First-principles data

crystal; symmetry; functional; remark; result
CuNiAl3; Cmcm, #63; MACE-MPA-0 (machine-learned potential); -; "volume of the conventional unit cell 269.6 Å³; number of formula units Z 4"
CdCl2; P-3m1; r2SCAN+rVV10; -; cell volume V (Z = 1) 73.98 Å³
alpha-HGaO2; Pnma, #62; rSCAN; -; volume of the conventional unit cell (Z = 4) 130.9 Å³
NaCu3S2; P-3m1, #164; PET-OMAD-S (machine-learned potential); -; "unit-cell volume 120.6 Å³; number of atoms in the cell 6"
Ba2LiScO4; P4/mmm; DFT (PBEsol); -; volume of the unit cell (8 atoms) 135.1 Å³
CsCl-type TiRu; -; SCAN; -; "conventional cell volume (2 atoms) 28.58 Å³; volume per atom 14.29 Å³"
NaCl-type LaTe; -; r2SCAN+rVV10; -; unit cell volume (8 atoms) 269.8 Å³
PdAgCuBi; P3m1, #156; DFT (PBEsol); -; unit-cell volume (Z = 1) 73.37 Å³
LaCrN3; Pm-3m, #221; DFT (PBE); -; conventional cell volume (Z = 1) 56.45 Å³
SnSi7; P3m1, #156; MS-B86bl; -; "unit-cell volume 175.6 Å³; number of formula units Z 1"
Ga2SnBr4; C2/m, #12; r2SCAN+rVV10; -; cell volume V (Z = 2) 412.2 Å³
PuCo3; R-3m; DFT (PBEsol); doubtful; cell volume V (hexagonal axes, 36 atoms) 479.8 Å³
Ir4B5; P63/mmc, #194; DFT (r2SCAN); -; cell volume V (Z = 2) 186.8 Å³
2H-WSe2; -; optB88-vdW; -; "cell volume 126.8 Å³; number of formula units Z 2"
BaZnCd6; P4/mmm, #123; DFT (r2SCAN); -; "volume of the unit cell (8 atoms) 205.3 Å³; volume per atom 25.66 Å³"
KAgTe; Pnma, #62; r2SCAN+rVV10; -; cell volume (12 atoms) 340.3 Å³
CdHgS2; Fdd2, #43; DFT (r2SCAN); -; "unit-cell volume 825.6 Å³; number of formula units Z 8"
MnFe2Ni; P3m1; SevenNet-0 (machine-learned potential); -; "volume of the conventional unit cell 42.83 Å³; number of formula units Z 1; volume per atom 10.71 Å³"
Hg2Zn2S3Se; R3m, #160; hybrid DFT (HSE06); -; "cell volume V (hexagonal axes) 569.7 Å³; number of formula units Z 3"
MnFe3Ag2Al6; I4mm, #107; DFT (PBEsol); -; "unit cell volume 314.9 Å³; number of formula units Z 2"
hcp Co; -; DFT (PBE); -; "cell volume (2 atoms) 21.57 Å³; volume per atom 10.79 Å³"
Cr2SiO4; Fddd, #70; r2SCAN+D3; D3 may have made this false; "unit-cell volume 597.5 Å³; number of formula units Z 8"
Al4N2PAs; P3m1, #156; SevenNet-l3i5 (machine-learned potential); -; "volume of the unit cell 124.3 Å³; number of atoms in the cell 8; volume per atom 15.54 Å³"
Ti4Pt4Ge3Si; Amm2, #38; DFT (r2SCAN); -; "unit cell volume 416.4 Å³; number of formula units Z 2"
LaScH2I4; C2/m; PET-MAD-S 1.6+D3(BJ) (machine-learned potential); -; cell volume V (32 atoms) 853.8 Å³
MgVRuIr; F-43m, #216; DFT (r2SCAN); -; "unit-cell volume 221.3 Å³; number of formula units Z 4"
SrAg2Se2; R-3m, #166; hybrid DFT (HSE06); -; "cell volume V (hexagonal axes) 368.1 Å³; number of atoms in the cell 15"
K2CuAs; Cmcm, #63; DFT (r2SCAN); -; unit cell volume (16 atoms) 443.7 Å³
HfSe3; P21/m, #11; HSE06+D3(BJ); -; "volume of the conventional unit cell 178.1 Å³; number of atoms in the cell 8; volume per atom 22.26 Å³"
CdInAsS; R3m, #160; hybrid DFT (HSE06); -; "conventional cell volume (hexagonal axes) 325.2 Å³; number of atoms in the cell 12"
Lu2Ga2P2SbAs; Pmm2, #25; DFT (PBE); -; "unit cell volume 224.4 Å³; number of formula units Z 1"
Ca2RuH6; Fm-3m, #225; DFT (r2SCAN); -; "volume of the unit cell 371.2 Å³; number of atoms in the cell 36"